First-principles data

We ran r2SCAN+rVV10 on Tl3Bi2MnSe6 (C2/m) and found that its D(EF) is 0.31 per eV per atom.

When Rb₄Ce₃YSe₈ (#166) is calculated with r2SCAN+rVV10, the NN Y–Se separation is 2.91 angstrom, the NN Ce–Se separation is 2.98 angstrom and the NN Rb–Se separation is 3.42 angstrom.